Computed values

Q: What does DFT-r2SCAN give for the sodium indium aluminum selenide NaInAl2Se4 (space group I422, no. 97)?
A: The volume of the unit cell (Z = 2) is 395.7 Å³.

Q: What does HSEsol give for Al2GeTe (space group P-4m2)?
A: The volume of the unit cell (Z = 1) is 104.8 Å³.

Q: What does DFT-HSE06 give for CsInBiH (space group P3m1)?
A: The unit cell volume (4 atoms) is 135.3 Å³.

Task: estimate the DFT-PBEsol result for Ti3NbC2N2 (space group Cmmm, no. 65).
Answer: cell volume V 158.4 Å³, number of atoms in the cell 16 and volume per atom 9.898 Å³

Q: What does DFT-r2SCAN give for CoOs (space group Pmma)?
A: The volume of the conventional unit cell is 49.08 Å³, the number of atoms in the cell is 4 and the volume per atom is 12.27 Å³.

Q: What does r²SCAN+rVV10 give for Ta2TeSe3 (space group Pm, no. 6)?
A: The volume of the conventional unit cell is 141.8 Å³ and the number of atoms in the cell is 6.

Task: estimate the DFT-r2SCAN result for the barium aluminum hydride BaAl2H8 (space group R-3m, no. 166).
Answer: cell volume (hexagonal axes) 434.9 Å³ and number of atoms in the cell 33

Task: estimate the DFT-r2SCAN result for Sc3TiRh4SbTe3 (space group P-42m, no. 111).
Answer: cell volume (Z = 1) 242.5 Å³ and volume per atom 20.21 Å³

Task: estimate the DFT-PBEsol result for Zn4SSe3 (space group P3m1, no. 156).
Answer: unit-cell volume 172.5 Å³ and number of formula units Z 1

Q: What does r²SCAN+D4 give for the barium gold oxide Ba2AuO4 (space group I4/mmm, no. 139)?
A: The unit-cell volume (Z = 2) is 227.8 Å³.

Task: estimate the DFT-r2SCAN result for the barium platinum oxide Ba6Pt5O15 (space group R32, no. 155).
Answer: cell volume (hexagonal axes) 1222 Å³ and number of atoms in the cell 78

Task: estimate the DFT-r2SCAN result for intermetallic BaAuIn2Ga (space group Imm2, no. 44).
Answer: unit-cell volume 263.5 Å³, number of atoms in the cell 10 and volume per atom 26.35 Å³